First-principles data

Bi6Cr5Se16 (space group P-1) by r2SCAN meta-GGA -> energy above the ground-state hull 43 meV per atom, cohesive energy per atom 3.22 eV/atom, DOS at E_F 0.16 per eV per atom, band value of the electronic specific heat coefficient 10.3 mJ/(mol K²), theoretical density 6.89 g/cc, heat of formation with spin-orbit effects included -0.530 eV/atom